formula  symmetry  case  method  remark  surface semi-local DFT ionization potential (IP) [eV]  surface electron affinity (semilocal DFT) [eV]
Ba12TiO8(O2)6  #139  (001) slab  r2SCAN  from the mean of two faces 0.9 eV apart  3.41  1.56
BiAlGeO6  #149  (11-21) slab  r²SCAN+rVV10  -  7.30  6.91
BaTaO2N  #63  (010) slab  r²SCAN+rVV10  -  2.79  1.50
SrNdGaO4  #63  (010) slab, against: CdTe  r²SCAN+rVV10  about 1.7 eV more on a face of like energy; the crystal distorts in a learned potential; 4f levels left out  4.87  1.09